Computed values

When Zn3CoHf4 (#229) is calculated with DFT-r2SCAN, the volume of the unit cell is 276.6 Å³ and the number of atoms in the cell is 16. We ran DFT-PBE on Li4Na (#87) and found that its volume of the unit cell is 235.2 Å³ and its number of atoms in the cell is 10. We ran DFT-PBEsol on Mg4K2Cs2SbAs3 (#107) and found that its volume of the unit cell is 720.9 Å³ and its number of formula units Z is 2. We ran DFT-PBE on Cd4Hg3SeTe6 (R3m) and found that its volume of the unit cell (hexagonal axes, 42 atoms) is 1501 Å³ and its volume per atom is 35.73 Å³.